| formula | space group | theory | result |
|---|---|---|---|
| NaAsS2 | R-3 | HSE06 | unit-cell volume (hexagonal axes) 1830 Å³; number of atoms in the cell 72 |
| NiB | Pnma | r2SCAN | unit-cell volume (8 atoms) 63.36 Å³ |